Q: What does DFT-LDA give for cubic ZnCuNiTi [F-43m]?
A: The unit cell volume (Z = 4) is 193.0 Å³.